First-principles data

* (100)-oriented tetragonal BaPdSi3 surface in No. 107, 6.6 Å thin film: PBEsol+DMFT electronic heat capacity coefficient γ 5.455 mJ/(mol K²)